Computed values

Formula	Symmetry	Case	Method	Result
YZr11	P6/mmm	neutral Zr vacancy (VZr) (next to 11 Zr), 36-atom supercell	r2SCAN meta-GGA	mean radial shift ⟨Δr⟩ of the defect's first neighbours (negative if inward) -0.091 Å; largest host-atom relaxation distance 0.361 Å
AgScMo2O8	P-3m1	-	r2SCAN meta-GGA	m_h* along c 22 m0
LiAuS	Fddd	-	r2SCAN shifted to the HSE06 gap+SOC	long-wavelength refractive index 2.57; electronic dielectric constant 6.60; optical constant n at 589 nm 2.82; long-wavelength refractive-index anisotropy 0.050; birefringence at 589 nm 0.140; direct absorption edge (α = 1 μm⁻¹) 2.16 eV
Ge2SbTe2	R3m	temperature: 300, bands: hse06, carriers: electrons, doping: 19	strained cells' stresses (r2SCAN+rVV10)	longitudinal (P-wave) modulus fed into AMSET 71 GPa
SrPb4Se5	Immm	-	PET-MAD-S 1.6 (machine-learned potential)	wavenumber of the lowest-lying optical phonon at the Brillouin zone centre (negative if imaginary) 34.60 cm^-1
PrPdIn	P-62m	-	r2SCAN meta-GGA	CIELAB lightness L* 77; color coordinate a* -3; b* coordinate in CIELAB colour space 6; CIE 1976 a,b chroma 6
BiTeBr on HfSSe	-	-	HSE06 with r2SCAN's spin-orbit shift	calculated bandgap of the bottom layer 1.41 eV; calculated bandgap of the top layer 1.41 eV
YIrPtSi2	P4/nmm	-	r2SCAN meta-GGA	unscreened Drude plasma frequency ħω_p 4.16 eV; minimum Drude plasma frequency over polarization directions 2.43 eV; ħω of the lowest plasmon 19.13 eV; α_s (opaque sample) 48 %; T_lum (film thickness 10 nm) 30 %; spectral width of the indefinite-permittivity range 0.00 eV